Computed values

| Compound | Symmetry | Method | Calculated band gap in one spin channel [eV] |
|---|---|---|---|
| NiCoS4 | P21/c | HSE06 | 2.45 |
| NaPb₂MnBr₈ | P2/m, #10 | HSE06 | 3.85 |
| Ni₂FeO₄ | Fd3̄m, #227 | HSE06 | 5.04 |
| KPu₂O₇ | Cmmm, #65 | HSE06 | 3.21 |